First-principles data

InAlW2O8 (space group P-3m1) / r2SCAN+U shifted to the HSE06 gap / refractive index perpendicular to the c axis at 589 nm: 1.97 / index of refraction along c at a wavelength of 589 nm: 2.00
zinc indium selenide (ZnIn2Se4) (space group P-42m) / r2SCAN+rVV10 shifted to the HSE06 gap / refractive index perpendicular to the c axis at 589 nm: 2.88 / index of refraction along c at a wavelength of 589 nm: 3.02
C8H10K2O10 (space group P21/c) / r2SCAN+rVV10 shifted to the HSE06 gap / refractive index at 589 nm in a direction 4° from the a axis: 1.53 / refractive index nb at 589 nm: 1.63 / refractive index at 589 nm nearly normal to the ab plane: 1.65
strontium cadmium uranium oxide (Sr2CdUO6) (space group P21/c) / r2SCAN shifted to the HSE06 gap / n at 589 nm along the indicatrix axis 14° from the crystallographic c axis: 2.01 / refractive index nb at 589 nm: 2.02 / refractive index at 589 nm in a direction 21° from the a axis: 2.03